We ran DFT-r2SCAN on Al1 Cu8 Zn2 (space group C2/m) and found that its conventional cell volume (22 atoms) is 264.4 Å³.

When Pt1 Sb2 (space group P-3m1) is calculated with DFT-PBEsol, the conventional cell volume is 69.87 Å³ and the number of atoms in the cell is 3.